DFT results

* ScGa2MoO6 [C2/c]: HSE06 size of the largest magnetic moment inside any molybdenum atomic sphere 1.76 μ_B
* Sc3TiRu4 [R-3m]: r2SCAN V/N 15.8 Å³/atom
* Th2Pd2In [P4/mbm]: r2SCAN average volume of thorium atoms by Bader partitioning 23.2 Å3, average volume of palladium atoms by Bader partitioning 23.4 Å3, average volume of indium atoms by Bader partitioning 26.9 Å3
* Ba3Pt3Zn8 [Immm]: r2SCAN Fermi-level DOS including spin-orbit effects 0.50 per eV per atom